[HSE06 + SOC] PtSiSb in Pbca, No. 61, electrons: Seebeck coefficient (1e+18 cm⁻³ doping, 900 K) = 118 μV/K, Seebeck coefficient (1e+19 cm⁻³ doping, 900 K) = -12 μV/K, Seebeck coefficient (1e+20 cm⁻³ doping, 900 K) = -220 μV/K, Seebeck coefficient (1e+21 cm⁻³ doping, 900 K) = -112 μV/K
[HSE06 + SOC] Cu₄Mo₅O₁₇ in P1̄, No. 2, holes (remark: The holes are so heavy that they may hop rather than move in bands, which the calculation assumes): Seebeck coefficient (1e+18 cm⁻³ doping, 900 K) = 770 μV/K, Seebeck coefficient (1e+19 cm⁻³ doping, 900 K) = 578 μV/K, Seebeck coefficient (1e+20 cm⁻³ doping, 900 K) = 379 μV/K, Seebeck coefficient (1e+21 cm⁻³ doping, 900 K) = 182 μV/K